DFT results

Within r²SCAN, LaZnAl11O19 (P63mc) is found to have a Zn quadrupolar coupling constant C$_Q$ (absolute value) of 3.63 MHz and a highest-frequency Zn NQR line of 1.09 MHz.
CsNa$_2$BO$_3$ (Pmmn, orthorhombic) was studied in r²SCAN, where its electron Fröhlich coupling constant equals 2.66, its binding energy of the electron polaron equals 128 meV, its electron-polaron mass m$_{pol}$ equals 0.74 m_0, its hole Fröhlich parameter α$_h$ equals 8.33 and its average longitudinal optical (LO) phonon energy equals 46 meV.
Within r2SCAN+U, VO (Cmcm, orthorhombic) is found to have a bulk elastic modulus of 183 GPa.
Rb$_2$Pd$_3$S$_4$ (Fmmm, orthorhombic) was studied in r²SCAN (remark: without LO-TO splitting), where its maximum zone-center phonon frequency (no LO-TO splitting) equals 356 cm^-1.
CeMgSc$_4$Nb$_6$O$_{24}$ (P$\bar{1}$, triclinic) was studied in r²SCAN, where its magnetization M equals 0.00 μB/atom.
LuUF$_6$ (Fm$\bar{3}$m, cubic) was studied in r2SCAN+U, where its E$_{hull}$ equals 137 meV/atom and its theoretical density equals 4.90 g/cm^3.
C$_6$H$_{16}$Cl$_2$N$_2$O$_3$ (P2$_1$, monoclinic) was studied in r2SCAN+rVV10, where its effective mass m$_n$* for electrons 9° away from the c axis equals 15 m_0, its m$_e$* along b equals 17 m_0 and its electron mass in a direction 9° away from the perpendicular to the b–c plane equals 33 m_0.
ScZrAl$_2$ (Pmma, orthorhombic) was studied in r²SCAN, where its number of 3d electrons per scandium atom in filled states equals 1.9, its centre of gravity of the occupied Sc 3d states with respect to the Fermi energy equals -1.60 eV, its number of 4d electrons per zirconium atom in filled states equals 3.2, its centre of gravity of the occupied Zr 4d states with respect to the Fermi energy equals -1.82 eV, its number of 3p electrons per aluminum atom in filled states equals 2.4 and its centre of gravity of the occupied Al 3p states with respect to the Fermi energy equals -2.62 eV.
Within r²SCAN, CsTlRhF$_6$ (P312, trigonal) is found to have a Rh-site V$_{zz}$ of 0.198 ×10²¹ V/m², a Rh quadrupolar asymmetry parameter η$_Q$ of 0.00, a F-site V$_{zz}$ of 14.5 ×10²¹ V/m² and a F quadrupolar asymmetry parameter η$_Q$ of 0.37.
Sr$_2$ZnAl$_3$ (Cm, monoclinic) was studied in r²SCAN, where its bulk elastic modulus equals 45 GPa.
Within r²SCAN, Ni6Cu3Al (P21/m) is found to have an Al-site V$_{zz}$ of -0.78 ×10²¹ V/m², an Al quadrupolar asymmetry parameter η$_Q$ of 0.50, an Al quadrupolar coupling constant C$_Q$ (absolute value) of 2.77 MHz and a highest-frequency Al NQR line of 0.795 MHz.
K2NaInCl4 (P2/m) was studied in r2SCAN+rVV10, where its E$_{hull}$ equals 68 meV/atom, its crystal binding energy relative to isolated atoms equals 3.24 eV/atom and its theoretical density equals 2.59 g/cm^3.